Task: estimate the DFT-r2SCAN result for LuZn3 (space group Pnma, #62).
Answer: absorption cross section per particle volume (C_abs/V) for a small sphere immersed in water, 400 to 700 nm 14 μm²/μm³ and absorption cross section per particle volume (C_abs/V) for a small sphere immersed in water, 700 to 1350 nm 4.4 μm²/μm³

Task: estimate the DFT-r2SCAN result for La4NiPt2 (space group C2/m, #12).
Answer: absorption cross section per particle volume (C_abs/V) for a small sphere immersed in water, 400 to 700 nm 21 μm²/μm³ and absorption cross section per particle volume (C_abs/V) for a small sphere immersed in water, 700 to 1350 nm 6.3 μm²/μm³

Q: What does DFT-r2SCAN give for ZrPd5As (space group P4/mmm, #123)?
A: The absorption cross section per particle volume (C_abs/V) for a small sphere immersed in water, 400 to 700 nm is 13 μm²/μm³ and the absorption cross section per particle volume (C_abs/V) for a small sphere immersed in water, 700 to 1350 nm is 2.9 μm²/μm³.

Q: What does DFT-r2SCAN give for La2Au5Al8Si2 (space group Cmmm, #65)?
A: The absorption cross section per particle volume (C_abs/V) for a small sphere immersed in water, 400 to 700 nm is 19 μm²/μm³ and the absorption cross section per particle volume (C_abs/V) for a small sphere immersed in water, 700 to 1350 nm is 6.1 μm²/μm³.

Task: estimate the DFT-r2SCAN result for TiNi2Au (space group Pmmn, #59).
Answer: absorption cross section per particle volume (C_abs/V) for a small sphere immersed in water, 400 to 700 nm 8.7 μm²/μm³ and absorption cross section per particle volume (C_abs/V) for a small sphere immersed in water, 700 to 1350 nm 3.7 μm²/μm³

Task: estimate the r2SCAN+rVV10 result for BaPtBi2 (space group Cmmm).
Answer: absorption cross section per particle volume (C_abs/V) for a small sphere immersed in water, 400 to 700 nm 17 μm²/μm³ and absorption cross section per particle volume (C_abs/V) for a small sphere immersed in water, 700 to 1350 nm 6.0 μm²/μm³

Q: What does DFT-r2SCAN give for Ca2HfTaN4 (space group P2/m, #10)?
A: The absorption cross section per particle volume (C_abs/V) for a small sphere immersed in water, 400 to 700 nm is 4.0 μm²/μm³ and the absorption cross section per particle volume (C_abs/V) for a small sphere immersed in water, 700 to 1350 nm is 28 μm²/μm³.

Q: What does DFT-r2SCAN give for Hf2PdPt5 (space group Pbam, #55)?
A: The absorption cross section per particle volume (C_abs/V) for a small sphere immersed in water, 400 to 700 nm is 6.5 μm²/μm³ and the absorption cross section per particle volume (C_abs/V) for a small sphere immersed in water, 700 to 1350 nm is 1.2 μm²/μm³.